Simulation summary

| crystal | space group | method | result |
|---|---|---|---|
| intermetallic Ti2NbAu | P4/mmm | r2SCAN+SOC | unit-cell volume (Z = 1) 67.74 Å³ |
| PbZnSSe | Pmm2 | DFT-PBE | volume of the unit cell (Z = 1) 117.4 Å³ |
| Ge2Si | P3m1 | Tersoff (force field) | unit cell volume (12 atoms) 260.5 Å³ |
| Cr3Si-type Ta3Pt | - | DFT-PBEsol | unit cell volume 135.4 Å³; number of atoms in the cell 8; volume per atom 16.93 Å³ |
| CaZrV2O8 (calcium zirconium vanadium oxide) | I-4m2 | DFT-HSE06 | unit cell volume 300.4 Å³; number of atoms in the cell 24 |
| SrNiIrAl5 | Imm2 | DFT-r2SCAN | volume of the conventional unit cell (16 atoms) 291.5 Å³; volume per atom 18.22 Å³ |
| ordered Cd0.5Zn0.5S2 | P-4 | DFT-r2SCAN | unit cell volume 130.9 Å³; number of atoms in the cell 6 |
| BaAlGe3 | Fmm2 | DFT-r2SCAN | unit cell volume 465.6 Å³; number of formula units Z 4 |
| Bi | Fm-3m | DFT-r2SCAN | conventional cell volume (4 atoms) 125.2 Å³ |
| SiC | Ama2 | optPBE-vdW | volume of the unit cell 184.4 Å³; number of formula units Z 8 |
| Hf3TeSe2S3 | Cm | r2SCAN+rVV10 | unit-cell volume 466.7 Å³; number of atoms in the cell 18; volume per atom 25.93 Å³ |
| MgAl2SiN4 | Pmn21 | r2SCAN+rVV10 | unit cell volume (16 atoms) 167.0 Å³ |